| Crystal | Space group | Theory | Result |
|---|---|---|---|
| Y3FeGa3Sn2 | P-62m | r2SCAN meta-GGA | conventional cell volume 195.6 Å³; number of atoms in the cell 9; volume per atom 21.73 Å³ |
| BiN | P4/nmm | r2SCAN+D4 | conventional cell volume (4 atoms) 78.52 Å³; volume per atom 19.63 Å³ |
| InGaO3 | I4/mcm | SevenNet-0 (machine-learned potential) | conventional cell volume (20 atoms) 227.7 Å³; volume per atom 11.39 Å³ |
| HfMoSi4 | P4/mmm | MACE-MPA-0 (machine-learned potential) | conventional cell volume (Z = 1) 86.13 Å³ |
| Lu3YN4 | P63/mmc | r2SCAN meta-GGA | conventional cell volume (16 atoms) 255.5 Å³ |
| RuCo2PtAl4 | Cmmm | DFT (PBEsol) | conventional cell volume 199.4 Å³; number of formula units Z 2 |
| KNaO | Cmmm | HSE06 hybrid DFT | conventional cell volume (12 atoms) 250.0 Å³ |
| Na3LaOs2Si2O12 | Pn-3 | HSE06 hybrid DFT | conventional cell volume (40 atoms) 404.0 Å³ |